Computed values

YBiMg2O6 (R3) | r2SCAN meta-GGA | G 73.7 GPa | Young's modulus E 186 GPa | lateral contraction ratio ν 0.26 | density ρ 6.03 g/cm3 | bulk modulus −V(∂P/∂V) 130 GPa | universal anisotropy 0.14